Q: What does DFT-HSE06 give for CaMgAu2 (P4/mmm)?
A: The elastic constant C13 is 47.51 GPa, the elastic constant C33 is 109.7 GPa, the elastic constant C44 is 30.05 GPa, the VRH Poisson's ratio is 0.323, the aggregate compressional wave velocity VP is 3.264 km/s and the polycrystalline shear wave velocity is 1.670 km/s.

Q: What does DFT-PBEsol give for YCr2Ga2C (P4/mmm)?
A: The elastic constant C13 is 84.35 GPa, the elastic constant C33 is 243.2 GPa, the elastic constant C44 is 101.8 GPa, the maximum local spin moment is 0.258 μ_B, the VRH Poisson's ratio is 0.229 and the aggregate compressional wave velocity VP is 6.625 km/s.

Task: estimate the DFT-PBEsol result for MgIn2SiO6 (R-3, rhombohedral) (keeping the MgY2SiO6 lattice).
Answer: elastic constant C13 61.53 GPa, elastic constant C33 276.2 GPa, elastic constant C44 75.73 GPa, VRH Poisson's ratio 0.260, aggregate compressional wave velocity VP 6.624 km/s and polycrystalline shear wave velocity 3.770 km/s

Task: estimate the WC result for Na5HCl4 (I4/mmm, tetragonal).
Answer: elastic constant C13 9.72 GPa, elastic constant C33 51.56 GPa, elastic constant C44 11.81 GPa, VRH Poisson's ratio 0.242, aggregate compressional wave velocity VP 4.680 km/s and polycrystalline shear wave velocity 2.731 km/s